First-principles data

Formula & Space group & Functional & Result \\
\hline
VPd2Pt & P4/mmm & r2SCAN meta-GGA & crystallographic density D_x 13 g/cc \\
CaAg₂InS₄ & No. 121 & BEEF-vdW & formation energy per atom -0.76 eV per atom \\